Computed values

Calculations on orthorhombic Co3RhFe2Ga2 (Fmmm, No. 69) with r2SCAN meta-GGA yield a net magnetic moment μ of 1.26 μB/atom.

Calculations on orthorhombic ordered MgTe0.75Se0.25 (Pmm2, No. 25) with r²SCAN+rVV10 yield a density of 3.70 g/cm3, an energy above the lowest-energy combination of other phases of 18 meV atom⁻¹ and an E_coh of 3.31 eV per atom.

With r2SCAN meta-GGA, we obtain for orthorhombic Sc2HfS4 (Cmmm, No. 65) a L* of 37, a CIE 1976 a* coordinate of 25, a b* coordinate in CIELAB colour space of -22 and a C*ab of 33.

With phonons at Γ and the response to a field (r²SCAN+rVV10), we obtain for pyrite-type CdSe2 (temperature: 600, carriers: electrons, doping: 19) a static relative permittivity supplied to AMSET of 15.5 and an effective polar optical phonon energy of 18 meV.

With TASK, we obtain for rhombohedral Sr2AuO2Cl (R-3m, No. 166) an electron band mass of 0.70 m_e.

With PET-OMat-S (machine-learned potential), we obtain for tetragonal CaRu2GeAs (I4mm, No. 107) (-0.5% equibiaxial strain in (100)) a lowest zone-center optical phonon frequency (negative if imaginary) of 133.5 1/cm.

With r2SCAN meta-GGA, we obtain for tetragonal ZnSnSb2 (I-42d, No. 122) (-0.75% equibiaxial strain in (110)) a strain along the (110) plane normal of 0.476 %.

Calculations on orthorhombic Fe2MoO6 (Pbcn, No. 60) with PBEsol+U, on the structure from r²SCAN+U, of the electrons alone, at long wavelengths yield a refractive index of 3.070 and a double refraction of 0.197.

Calculations on AuIn8 (I4/mmm) with AM05 (remark: doubtful: it includes the strain energy of another functional's geometry) yield a ΔEf of -0.01 eV per atom.

Calculations on rhombohedral CaNi4O8 (R-3m, No. 166) with DFT (PBEsol) yield a net magnetic moment μ of 0.14 μB/atom.

Calculations on the (11-20) surface of Cu7Al (R-3m) (5.2 Å film) with HSE06 hybrid DFT (remark: doubtful: it includes the strain energy of another functional's geometry) yield a surface energy γ of 1.42 J m⁻².

Calculations on orthorhombic PbHgMnO4 (Imma, No. 74) with r²SCAN+U yield a N(EF) including spin-orbit coupling of 0.10 per eV per atom.

Calculations on Hg7Se5Te2 (R3m) (on the lattice of Cd7Se5Te2) with r2SCAN meta-GGA yield a ⟨dNN⟩ of 2.681 angstrom and a mean distance d_avg of the 4 nearest atoms from the Hg site of 2.712 angstrom.

With r2SCAN meta-GGA, we obtain for cubic TiTaCrIr (F-43m, No. 216) a N(EF) including spin-orbit coupling of 0.22 per eV per atom and an E_coh (SOC) of 6.01 eV per atom.

With r2SCAN meta-GGA, we obtain for tetragonal Ag5PdF8 (I-4, No. 82) an elastic tensor component C16 of -5.2 GPa.

With r2SCAN meta-GGA, we obtain for a tetragonal Ir4Ge5(100) slab (P-4c2, No. 116) (terminated by half a layer of Ge over Ge and Ge, from the bulk band edges) a VBM depth below vacuum of 4.65 eV.

With r2SCAN meta-GGA, we obtain for Zr2MnIr (P4/mmm) a zz component of the Zr electric-field-gradient tensor in its principal axis system of -4.13 ×10²¹ V/m², a (Vxx − Vyy)/Vzz at the Zr site of 0.88, a magnitude of the Zr quadrupole coupling constant of 17.6 MHz, a max. NQR freq. (Zr) of 4.74 MHz and a (Vxx − Vyy)/Vzz at the Mn site of 0.00.

Calculations on tetragonal CsEuI3 (P4/mbm, No. 127) with r²SCAN+U yield a mean local plus induced spin moment per Eu atom of 6.94 μB.

With HSE06 hybrid DFT, we obtain for trigonal Zn2Cd4SeTe5 (P3m1, No. 156) a ΔEf of -0.62 eV per atom.

With r²SCAN+rVV10, we obtain for a cubic indium arsenide (110)/tetragonal CdZnTe2(112) [zincblende (110)] stack a W_sep of 1.04 J m⁻², a minimum interfacial distance of 2.44 angstrom and an interfacial dipole shift of -0.0653 eV.

Calculations on Y2Ti4Al3N3 (C2/c) with r2SCAN meta-GGA yield a bulk modulus B0 of 139 GPa.

Calculations on orthorhombic Pt2AuZn6 (Immm, No. 71) with r2SCAN meta-GGA yield a dNN(Pt–Zn) of 2.54 angstrom and a dNN(Au–Zn) of 2.62 angstrom.

Calculations on S on Si's site next to a vacancy of Si in diamond cubic Si (Fd-3m) with HSE06 hybrid DFT yield a (+/0) level relative to the valence band maximum of 0.56 eV, a (+/0) level's depth below the conduction band minimum of 0.58 eV, a (0/−) level relative to the valence band maximum of 1.05 eV and a (0/−) level's depth below the conduction band minimum of 0.09 eV.

Calculations on triclinic C34H18O20Sr5 (P-1, No. 2) with r²SCAN+rVV10 yield a bulk modulus B0 of 24 GPa.